Simulation summary

formula  symmetry  system  functional  remark  result
WNi6Rh2  C2/m, no. 12  -  DFT (r2SCAN)  -  nearest neighbours (Ni–Ni) 2.44 Å; nearest neighbours (W–Rh) 2.55 Å
RuPtCuAl  F-43m, no. 216  -  rVV10  doubtful  net moment 0.19 μB per atom
Mn9Fe4Ga11  Cmmm, no. 65  -  DFT (r2SCAN)  -  plasma frequency 1.81 eV; rms Fermi velocity 1.80 ×10⁵ m/s; resistivity times mean free path 30.2 ×10⁻¹⁶ Ω m²; lowest plasma frequency 1.55 eV; highest plasma frequency 1.98 eV; resistivity times mean free path along best axis 24.2 ×10⁻¹⁶ Ω m²
PtV2Se6  C2/m, no. 12  NM calculation  HSE06+D3(BJ)  -  calculated band gap 0.00 eV
Ba5ZrN4F2  Amm2, no. 38  -  DFT (r2SCAN)  -  electron density of states mass 0.68 m_e; effective density of conduction states at 300 K 1.4e+19 per cm³; distance to the next conduction band 0.80 eV; hole mass 1.4 m_e; hole density of states mass 2.4 m_e; effective density of valence states at 300 K 9e+19 per cm³
Nd3SbO7  Cmcm, no. 63  -  DFT (r2SCAN)  -  elastic constant (C11) 240 GPa; elastic constant (C12) 100 GPa; elastic constant (C13) 97.0 GPa; elastic constant (C22) 267 GPa; elastic constant (C23) 121 GPa; elastic constant (C33) 284 GPa
Y2ScInN4  Cmmm  -  HLE17  -  calculated band gap 1.34 eV
SiPN3  P21, no. 4  -  DFT (r2SCAN)  signs depend on the cell's orientation  piezoelectric stress coefficient (e34) -0.32 C/m²; piezoelectric stress coefficient (e36) -0.11 C/m²
rubidium indium diphosphate  P21/c, no. 14  -  DFT (r2SCAN)  -  calculated band gap 4.84 eV
hexagonal strontium nickelate  P63/mmc, no. 194  -  r²SCAN+U  -  quadrupole coupling size (Ni) 5.68 MHz; highest NQR line (Ni) 2.84 MHz; field gradient Vzz (O) -13.0 ×10²¹ V/m²; field gradient's asymmetry (O) 0.06; quadrupole coupling size (O) 8.06 MHz; highest NQR line (O) 2.42 MHz
Ca5Ge3O11  P-1, no. 2  -  r²SCAN for the defects, against the other code's G0W0 band edges  -  p-type doping limit above G0W0's valence-band top 2.07 eV; n-type doping limit below G0W0's conduction-band bottom 1.51 eV
Co2VIn  P4/mmm, no. 123  -  DFT (r2SCAN)  metallic, and in good metals electrons carry most of the heat  bulk over shear modulus 1.81; longitudinal sound speed 5.65 km/s; transverse sound speed 3.18 km/s; mean sound speed 3.54 km/s; Debye temperature 442 K; minimum lattice thermal conductivity 1.2 W/(m K)